Calculated properties

r2SCAN meta-GGA gives ordered W<sub>0.5</sub>Mo<sub>0.5</sub> (space group P2<sub>1</sub>/m) an energy above the hull (EAH) of 8 meV/atom, a cohesion energy of 6.80 eV/atom, a N(E<sub>F</sub>) of 0.46 per eV per atom, a bare Sommerfeld coefficient of 1.10 mJ/(mol K²), a density ρ of 14.72 g/cm³ and a formation energy with SOC of 0.008 eV/atom.